Computed values

At the DFT (r2SCAN) level, the (111) surface of Hf3Si (Pm-3m) (ending in Hf3Si over Hf3Si) shows a surface energy of 1.72 J/m2.